Simulation summary

| Compound | Space group | measured | Theory | Birefringence | Refractive index |
|---|---|---|---|---|---|
| RbLuBeF6 | P21/m | - | HSE06, of the electrons alone, at long wavelengths | 0.016 | 1.449 |
| Zn3Mn9O16 | P-4m2 | - | HSE06, on the structure from r2SCAN+rVV10, of the electrons alone, at long wavelengths | 0.254 | 2.142 |
| Sr3Nd4O9 | Cc | - | r2SCAN0, of the electrons alone, at long wavelengths | 0.029 | 1.950 |
| Bi2Mo2O9 | Pbcn | - | r2SCANh, of the electrons alone, at long wavelengths | 0.191 | 2.312 |
| Al2Zr5O13 | P2/m | - | r2SCANh, of the electrons alone, at long wavelengths | 0.390 | 1.701 |
| CsSrSiO3(OH) | P21 | - | r2SCANh, of the electrons alone, at long wavelengths | 0.026 | 1.621 |
| TiSi5O12 | C2 | - | r2SCAN, of the electrons alone, at long wavelengths | 0.045 | 1.607 |
| hexagonal perovskite Ba5Nb4O15 | - | - | r2SCANh, of the electrons alone, at long wavelengths | 0.126 | 2.104 |
| Mg3WO6 | R-3 | - | r2SCAN+U, of the electrons alone, at long wavelengths | 0.028 | 1.936 |
| MgZr2O5 | Cmcm | - | r2SCAN, of the electrons alone, at long wavelengths | 0.075 | 1.930 |
| CdZr2O5 | Cmcm | - | HSE06, of the electrons alone, at long wavelengths | 0.059 | 1.945 |
| brookite TiO2 | Pbca | size of the birefringence 0.12 (brookite), refractive index 2.7 (brookite) | r2SCANh, of the electrons alone, at long wavelengths | 0.101 | 2.424 |
| Cu2GaAlS4 | I-4 | - | HSE06, of the electrons alone, at long wavelengths | 0.012 | 2.411 |